Simulation summary

Pd3Pt3B2 (space group Cmcm, no. 63) was studied in r²SCAN, where its CIE L* equals 78, its colour parameter a* equals 2, its colour coordinate b* equals 3 and its chroma (C*ab) equals 3.

The neutral point defect V_Sr in Sr2IrCu3Ga4 (space group P-4m2, no. 115) (relative to the pure elements, supercell of 30 atoms) was studied in PBEsol, where its defect formation energy equals 3.34 eV.

AgIr2S4 (space group Fd-3m) was studied in r²SCAN, where its B0 equals 115 GPa.

Within r²SCAN shifted to the HSE06 gap, Rb3Sr2TaO6 (space group C2/m, no. 12) is found to have a RI (λ = 589 nm, ⊥ ab plane) of 1.85, a na(589 nm) of 1.88 and a nb(589 nm) of 1.88.